Simulation summary

Task: estimate the DFT (PBEsol) result for O6 Rb2 Sr1 Te2 (R-3, rhombohedral).
Answer: cell volume per atom 20.2 Å³/atom

Q: What does r2SCAN meta-GGA give for KAg3Se2 (C2/m) (remark: without LO-TO splitting)?
A: The maximum zone-center phonon frequency (no LO-TO splitting) is 170 cm^-1.